DFT results

At the r2SCAN level, Rb2MnS2 (space group Ibam, no. 72) (remark: not the ground state) shows a magnetic moment of 5.0 μB/formula unit.
At the r2SCAN+rVV10 level, GaBr (space group P-3m1) shows a magnetic moment of 0.00 μB/formula unit.
At the r2SCAN level, Cs2Ag3HfF12 (space group R-3m, no. 166) shows a magnetic moment of 1.00 μB/formula unit.
According to PBE+U, Gd4Ti3O12 (space group R-3) (remark: another spin order may be lower) has a magnetic moment of 28.01 μB/formula unit.
At the TASK level, Tl4IrO4 (space group C2/m, no. 12) (remark: another spin order may be lower) shows a magnetic moment of 3.00 μB/formula unit.
At the r2SCAN level, Ca5Pd2 (space group C2/c, no. 15) shows a magnetic moment of 0.00 μB/formula unit.
According to r2SCAN, Y11Ir4Tl9 (space group Cmmm, no. 65) has a magnetic moment of 0.00 μB/formula unit.
According to r2SCAN, Ag4AuGa3(SO4)8 (space group C2/m, no. 12) has a magnetic moment of 0.00 μB/formula unit.